| compound | space group | case | method | remark | result |
|---|---|---|---|---|---|
| BaTaSbS6 | #149 | - | r2SCAN+rVV10 | - | calculated lowest direct bandgap 0.60 eV; calculated band gap in the presence of spin-orbit coupling 0.46 eV |
| Cs3MoF8 | I-42m | - | r2SCAN+U | - | n-type DOS effective mass 2.2 m_0; Nc at 300 K 8.2e+19 cm⁻³; ΔE to next CB (same spin) 0.64 eV; absolute energy difference between the majority- and minority-spin conduction band edges 0.42 eV; mh* 30 m_0; DOS effective mass m*_DOS (holes) 15 m_0 |
| LaCu2O4 | #15 | - | HSE | - | largest absolute integrated magnetization in any Cu atomic sphere 0.70 μB |
| HfZr2Ni4Bi2Sb2 | #121 | for T = 300 K | r²SCAN | - | median mean free path Λ of thermal energy carriers 84 nm; median group speed of heat-conducting phonon modes 2.4 km/s; median phonon lifetime (heat-carrying modes) 33 ps |
| Co3(AsO4)2 | I-4 | - | r2SCAN+U | - | n(O 2p) per atom summed over filled states 5.1; normalized first moment of the occupied O 2p projected density of states about the VBM -3.63 eV |
| Mo3Al8 | C2/m | at 600 K | r²SCAN | - | lattice thermal conductivity along the a axis 6.8 W/m-K; lattice thermal conductivity along the b axis 7.5 W/m-K; κL along c 6.4 W/m-K |
| TiN(100) covered by TiAlN2(110) [rock salt (100)], fit 2 | - | - | r2SCAN+rVV10 | - | W_sep 3.65 J/m^2; minimum distance across the interface d_min 1.97 Å; contact potential difference -0.310 eV |
| Mg2Pt5ZnSi2 | P4/mbm | - | r²SCAN | - | Bader volume averaged over Mg sites 5.6 Å^3; Bader volume averaged over Pt sites 22.2 Å^3; Bader volume averaged over Zn sites 11.4 Å^3; Bader volume averaged over Si sites 10.2 Å^3 |
| Nb4GaC2 | R-3m | - | HSE | doubtful: it includes the strain energy of another functional's geometry | ΔHf -0.63 eV atom⁻¹ |
| melt-quenched amorphous Te40Si34Ge26 | - | - | r2SCAN+rVV10 | a learned potential made the glass; this method failed its lab check; its conductivities tend to be low | AF thermal conductivity at 600 K 0.165 W/m-K |
| BaLaNi4Si2 | #187 | - | r²SCAN | - | stiffness matrix element C11 190 GPa; stiffness matrix element C12 68.8 GPa; stiffness matrix element C13 48.0 GPa; stiffness matrix element C33 139 GPa; stiffness matrix element C44 14.8 GPa |
| AgGaSeS | #24 | hole-type charge carriers | r2SCAN + spin-orbit coupling | The undoped crystal's own electrons and holes change the coefficient by 10 μV/K or more up to 10¹⁸ per cm³ at 900 K, and the second set's often at heavier doping and lower temperature too. Those values hang on the gap, and on giving electrons and holes the same relaxation time. r2SCAN usually makes a gap too narrow. HSE06 gives these bands a gap of 1.83 eV | S at carrier concentration 1e+18 cm⁻³ and T = 900 K 763 uV/K; S at carrier concentration 1e+19 cm⁻³ and T = 900 K 576 uV/K; S at carrier concentration 1e+20 cm⁻³ and T = 900 K 379 uV/K; S at carrier concentration 1e+21 cm⁻³ and T = 900 K 191 uV/K |
| VO2 (vanadium dioxide) | #2 | - | r2SCAN+U | - | stiffness matrix element C11 184 GPa; stiffness matrix element C12 69.2 GPa; stiffness matrix element C13 75.3 GPa; stiffness matrix element C22 155 GPa; stiffness matrix element C23 43.8 GPa; stiffness matrix element C33 207 GPa |
| K3TlPa2Se6 | #12 | - | HSE | - | calculated lowest direct bandgap 2.17 eV |
| CsLa2CuSeS3 | #63 | - | r2SCAN+rVV10 shifted to the HSE06 gap | - | RI at 589 nm (along a) 2.55; refractive index along the b axis at 589 nm 2.44; real part of the refractive index for E ∥ c at 589 nm 2.68 |
| Ac2VN3 | #15 | - | r²SCAN | - | N(EF) including spin-orbit coupling 0.45 per eV per atom |